Computed values

* trigonal La₂O₂(CN₂) (lanthanum dioxymonocyanamide) (space group P-3m1, trigonal): r²SCAN lanthanum electric field gradient (Vzz) 8.28 ×10²¹ V/m², EFG asymmetry parameter η at the La site 0.00, magnitude of CQ(La) 41.2 MHz, highest ν_NQR(La) 8.83 MHz, carbon electric field gradient (Vzz) -4.05 ×10²¹ V/m², EFG asymmetry parameter η at the C site 0.00